DFT results

TASK run on Ti2VSe6 in C2/m (remark: other calculations of this phase find no net moment) finished: total magnetic moment = 1.39 μB per formula unit
r2SCAN run on Mg2Nb2C in No. 164 finished: net moment per formula unit = 0.00 μB
PBE run on CsCl-type PdIn finished: net moment per formula unit = 0.00 μB
r2SCAN run on Sc3Ti5Nb8 in No. 221 finished: magnetic moment per formula unit = 2.95 μB
r2SCAN run on LiPtZn3 in Cmcm finished: magnetic moment = 0.00 μB per formula unit
r2SCAN run on Sr2MgO2(SO4) in No. 4 finished: total magnetic moment = 0.00 μB per formula unit
r2SCAN+rVV10 run on Ca2GaAlSi2 in No. 187 finished: net moment m per formula unit = 0.00 μB
HSE06 run on NaLaO(OH)2 in No. 2 finished: total magnetic moment = 0.00 μB/formula unit